When Ba$_2$RuZnO$_6$ [Fm-3m] (uniaxial strain ε = -1% along [111]) is calculated with r2SCAN (remark: not the ground state), the min. optical phonon freq. at Γ (imag. as negative) is 120.1 1/cm.

We ran PET-OMAD-S (machine-learned potential) on Nb$_8$Ir [Fmmm] and found that its min. optical phonon freq. at Γ (imag. as negative) is 104.6 1/cm.

We ran HSE06 on LaLuCu$_2$O$_2$Te$_2$ [P4mm] and found that its min. optical phonon freq. at Γ (imag. as negative) is 46.18 1/cm.

We ran PBEsol on ZrTa2Hf3 [P4/mmm] and found that its min. optical phonon freq. at Γ (imag. as negative) is 58.76 1/cm.

When In$_4$AlN$_5$ [R3m] (uniaxial strain ε = -4.5% along [1-100]) is calculated with r2SCAN, the min. optical phonon freq. at Γ (imag. as negative) is 50.15 1/cm.

We ran r2SCAN on AgGaGeSe$_4$ [I-4] (uniaxial strain ε = +2.4% along [100]) and found that its min. optical phonon freq. at Γ (imag. as negative) is 46.32 1/cm, its average ε$_∞$ is 7.457 and its direction-averaged n(0) is 2.731.

When alpha-SrSiO3 [C2/c] (-0.8% biaxial strain in the (100) plane) is calculated with HSE06, the min. optical phonon freq. at Γ (imag. as negative) is 88.09 1/cm.

When LiScSn$_2$O$_6$ [R3] (uniaxial strain ε = +1.2% along [0001]) is calculated with rigid-ion Morse (force field), the min. optical phonon freq. at Γ (imag. as negative) is 161.2 1/cm.

We ran r2SCAN on wurtzite MgSe [P63mc] (-1% biaxial strain in the (0001) plane) and found that its min. optical phonon freq. at Γ (imag. as negative) is 58.28 1/cm, its average ε$_∞$ is 4.240, its direction-averaged n(0) is 2.059 and its double refraction (n$_e$ − n$_o$) is 0.024. In experiments on unstrained MgSe (phase not stated), the refractive index is 2.42 (at 589 nm). In experiments on unstrained MgSe (rock-salt, Fm-3m), the electronic permittivity is 5.95.

When La$_2$Sc$_3$P$_4$As [Imm2] (biaxially strained by +0.8% in the (010) plane) is calculated with CHGNet 0.3.0 (machine-learned potential), the min. optical phonon freq. at Γ (imag. as negative) is 42.85 1/cm.

We ran PET-MAD-S 1.6 (machine-learned potential) on B3N2P [C222] and found that its min. optical phonon freq. at Γ (imag. as negative) is 357.0 1/cm, its κ$_l$,avg (300 K) is 58.01 W/(m·K) and its mean phonon thermal conductivity κ$_{ph}$ at 300 K, excluding phonon-isotope scattering is 60.28 W/(m·K).

We ran PBEsol on Pb$_2$BiInS$_5$ [Cmc2$_1$] and found that its min. optical phonon freq. at Γ (imag. as negative) is 26.46 1/cm, its average ε$_∞$ is 13.26 and its direction-averaged n(0) is 3.642.

When ZrCo$_2$P$_2$ [P-3m1] is calculated with MACE-MPA-0 (machine-learned potential), the min. optical phonon freq. at Γ (imag. as negative) is 147.8 1/cm.

We ran r2SCAN on Co3Ga2Al [P4/mmm] and found that its min. optical phonon freq. at Γ (imag. as negative) is 138.1 1/cm.

When TiRuFeGe [F-43m] ([001] axis strained by +3%, remaining dimensions unchanged) is calculated with PBEsol, the min. optical phonon freq. at Γ (imag. as negative) is 204.6 1/cm.

We ran MACE-MPA-0 (machine-learned potential) on Ti$_2$Co$_2$In [P4/mbm] and found that its min. optical phonon freq. at Γ (imag. as negative) is 89.65 1/cm.